DFT results

Mn2FeGa (F-43m), -1% biaxial strain in the (001) plane by PET-OMat-S (machine-learned potential) => frequency of the lowest Γ-point optical mode (negative values denote imaginary frequencies) 193.7 cm-1
KSi₂O₅H (C2/m, #12) by r2SCAN => C11 73.6 GPa, C12 16.1 GPa, C13 13.8 GPa, C22 64.6 GPa, C23 26.8 GPa, C33 55.4 GPa
RbLiMnBr4 (P21/m) by r2SCAN+U+rVV10 => Néel temperature 7.2 K, mean-field transition temperature TMF 11 K, Curie–Weiss temperature -13 K, width of the magnon spectrum 1.2 meV, largest spin-wave velocity 0.61 km s⁻¹
CoBaLiF₆ (P2₁/c, #14) by HSE06 => calculated band gap 4.4 eV
CaClI (C2/m), +3% uniaxial strain along [001] by SevenNet-l3i5+D3(BJ) (machine-learned potential) => cell volume per atom 34 Å³ per atom
Ag₂GeO₃ (P2₁2₁2₁, #19) by phonons at Γ and the response to a field (r2SCAN) => ε_static as supplied to AMSET 9.6, effective polar phonon frequency in energy units 35 meV
Au₃Rb₃As₂ (R3̄m, #166) by r2SCAN+rVV10 => effective mass of electrons 0.34 mₑ
In₃Os (P4₂/mnm, #136) by WC (remark: doubtful: it includes the strain energy of another functional's geometry) => enthalpy of formation 0.0 eV atom⁻¹
Sn₅Pd₃Ba₂ (Ibam, #72) by r2SCAN => number of electrons in occupied 5p states per Sn atom 2.9, Sn 5p-band center vs. EF (occupied states) -2.67 eV
Na₄Cd₃(CO₃)₄(OH)₂ (P2₁/c, #14) by r2SCAN+rVV10 => energy above hull (E_hull) 0.0 meV per atom, cohesion energy 4.76 eV atom⁻¹, density ρ 3.94 g/cm^3
Y₄AsBiSb₂ (Cmmm, #65) by MACE-MPA-0 (machine-learned potential) => frequency of the lowest Γ-point optical mode (negative values denote imaginary frequencies) 56.23 cm-1
CoZnRb₆O₅ (Cm, #8) by r2SCAN+U => cobalt site moment 2.36 Bohr magnetons